Simulation summary

long-period superstructure epsilon-Cu3Sn by vdW-DF3-opt2 => volume of the conventional unit cell (Z = 20) 1144 Å³, volume per atom 14.30 Å³
AgBaF3 (space group Pm-3m, No. 221) by PW91 => conventional cell volume 95.48 Å³, number of formula units Z 1, volume per atom 19.10 Å³
In2Si2TeS5 (space group Cm, No. 8) by rVV10 => cell volume V 484.1 Å³, number of formula units Z 2, volume per atom 24.21 Å³
Nb2S3Se (space group P3m1, No. 156) by GFN1-xTB (tight binding) => cell volume 99.03 Å³, number of atoms in the cell 6, volume per atom 16.50 Å³
CaWO4 (space group I41/a) by PET-MAD-S 1.6 (machine-learned potential) => volume of the conventional unit cell (Z = 4) 312.7 Å³, volume per atom 13.03 Å³
Cs2CuInBi2 (space group Ibam, No. 72) by PBEsol => cell volume 856.1 Å³, number of atoms in the cell 24, volume per atom 35.67 Å³
Cs2Au2SeS5 (space group C2) by HSE06 => unit cell volume 663.2 Å³, number of formula units Z 2
Sn3NO4F3 (space group R3) by PBEsol (remark: doubtful: two programs disagree under PBEsol) => unit cell volume (hexagonal axes, 33 atoms) 572.2 Å³, volume per atom 17.34 Å³
RhCuAl4 (space group I422, No. 97) by SevenNet-l3i5 (machine-learned potential) => volume of the unit cell 182.2 Å³, number of atoms in the cell 12
Ir3Co2 (space group I4/mmm, No. 139) by r2SCAN => cell volume V (Z = 2) 130.5 Å³
SrCaFeTaO6 (space group F-43m, No. 216) by PET-OMat-S (machine-learned potential) => unit cell volume (Z = 4) 490.4 Å³
Dy2AlGe2 (space group P4/mbm, No. 127) by r2SCAN => volume of the conventional unit cell (10 atoms) 208.1 Å³
K2HgGeSe4 (space group I-42m, No. 121) by PET-OMat-S+D3(BJ) (machine-learned potential) => unit cell volume 433.8 Å³, number of formula units Z 2, volume per atom 27.11 Å³
LaAlN2 (space group P4/nmm, No. 129) by r²SCAN+rVV10 => volume of the unit cell (Z = 2) 105.0 Å³
InNbS3 (space group P21/m) by LDA => volume of the conventional unit cell 188.6 Å³, number of formula units Z 2, volume per atom 18.86 Å³
Ba2YCu4O8 (space group Cmmm) by HSEsol => unit cell volume (30 atoms) 395.1 Å³
CaMnGa2Si (space group P4/nmm) by r2SCAN => cell volume (Z = 2) 188.1 Å³
BaZnIn (space group C2/m) by HSE06 => unit cell volume (Z = 4) 362.6 Å³
InGaAlSb2As (space group Cc, No. 9) by r2SCAN => unit cell volume 686.9 Å³, number of atoms in the cell 24, volume per atom 28.62 Å³
GeZrO4 (space group Cmmm, No. 65) by r2SCAN => unit-cell volume (12 atoms) 133.8 Å³, volume per atom 11.15 Å³
BaAu2In (space group R-3m, No. 166) by r²SCAN+rVV10 => conventional cell volume (hexagonal axes, Z = 3) 326.1 Å³
LiPbF3 (space group R3m) by r2SCAN => volume of the unit cell (hexagonal axes, 15 atoms) 183.3 Å³, volume per atom 12.22 Å³
YZrInGa (space group F-43m, No. 216) by SOGGA => conventional cell volume (16 atoms) 345.7 Å³, volume per atom 21.61 Å³
NiMnCl4 (space group Imma, No. 74) by PBE => unit cell volume (Z = 4) 543.1 Å³